Calculated properties

BaLaO2Cl (space group P4mm) by r²SCAN → lowest zone-center optical phonon frequency (negative if imaginary) 91.92 cm⁻¹, mean κ_lat (T = 300 K) 5.618 W/m·K, lattice thermal conductivity perpendicular to the c axis at 300 K 7.489 W/m·K, lattice contribution to the c-axis thermal conductivity at 300 K 1.875 W/m·K, orientation-averaged phonon thermal conductivity at 300 K for isotopically pure material 5.636 W/m·K
BaBi2Se4 (space group Cmcm) by r2SCAN with spin–orbit coupling (remark: The undoped crystal's own electrons and holes change the coefficient by 10 μV/K or more up to 10¹⁹ per cm³ at 600 K and up to 10²⁰ at 900 K, and the second set's often at heavier doping and lower temperature too. Those values, of which some even have their sign reversed, hang on the gap, and on giving electrons and holes the same relaxation time. r2SCAN usually makes a gap too narrow. HSE06 gives these bands a gap of 0.38 eV) → Seebeck coefficient S_a of the undoped material at 300 K -340 uV/K, Seebeck coefficient S_a of the undoped material at 600 K -222 uV/K, Seebeck coefficient S_a of the undoped material at 900 K -191 uV/K, S_b (undoped, 300 K) -320 uV/K, S_b (undoped, 600 K) -167 uV/K, S_b (undoped, 900 K) -121 uV/K
MnRhPt2 (space group Cmmm) by r²SCAN → bulk resistivity times mean free path along the axis where the product is largest 13.7 ×10⁻¹⁶ Ω m²
La3PdZn (space group C2/m) by r²SCAN → mean atomic volume 27.5 Å3/atom
β-V2O5, lithium interstitial defect (Li(i)), chemical potentials set by the host's decomposition products by r2SCAN+rVV10 with HSE06 band edges (remark: further charges may be stable) → E_form at the VBM (q = +1) -2.06 eV
ordered Mg0.25Cd0.75Se (space group P-43m) by r²SCAN → incompressibility 51 GPa
pyrochlore Lu2V2O7 (space group Fd-3m), 9 GPa by MACE-MPA-0 (machine-learned potential) → lowest zone-center optical phonon frequency (negative if imaginary) 67.66 cm⁻¹
Tl2In2Se3 (space group C2/m) by r2SCAN+rVV10 → mean atomic volume 30.6 Å3/atom